PBE+U run on NaLiFeF5 [P-1, no. 2] finished: volume of the conventional unit cell (Z = 2) = 205.9 Å³, volume per atom = 12.87 Å³